| formula | symmetry | functional | result |
|---|---|---|---|
| tetragonal As₄BeSn₂Zn | I4̄2m, no. 121 | hybrid DFT (HSE06) | cell volume V (Z = 2) 379.7 Å³ |
| rhombohedral LuO₃Sb | R3m, no. 160 | r2SCAN+rVV10 | cell volume V (hexagonal axes, 15 atoms) 247.0 Å³ |
| orthorhombic Ga₃Pt₅ | Cmmm, no. 65 | DFT (r2SCAN) | cell volume V 237.9 Å³; number of atoms in the cell 16 |
| orthorhombic potassium hydrogen sulfate | P2₁2₁2₁, no. 19 | r2SCAN+rVV10 | cell volume V (Z = 4) 366.2 Å³ |